formula	symmetry	theory	⟨v_F²⟩^(1/2) [×10⁶ m/s]	ω_log [meV]	ħω̄_2 [meV]	product λ⟨ω²⟩ of electron-phonon coupling strength and mean-square phonon energy [meV²]	phonon energy at which the cumulative electron-phonon coupling λ(ω) reaches half its total [meV]	highest phonon energy ħω_max [meV]
tetragonal Sc5GeS4	I4/m, No. 87	r2SCAN	0.62	22	25	250	21	38
orthorhombic Ho2Ni2Pb	Cmmm, No. 65	r2SCAN	0.55	10	13	69	10	26